DFT results

According to CAM-B3LYP, chalcopyrite CuBSe2 has a calculated E_gap of 5.3 eV.
According to DFT-HSE06, BiAu2Ba4P (space group Pmmm, No. 47) has a calculated E_gap of 0.4 eV.
At the DFT-HSE06 level, ZrHf2N4 (space group Pnma, No. 62) shows a calculated E_gap of 0.5 eV.
According to DFT-HSE06, U6O11 (space group Cm) has a calculated E_gap of 0.6 eV.